Computed values

r2SCAN+rVV10 run on monoclinic GaTe4Zr2 (C2/m, no. 12) finished: unscreened plasma energy of free electrons = 2.83 eV, least unscreened plasma energy over polarisations = 1.90 eV, lowest plasmon = 16.52 eV, sunlight absorbed by an opaque piece = 61 %, daylight through a 10 nm film = 55 %, width of hyperbolic range = 0.01 eV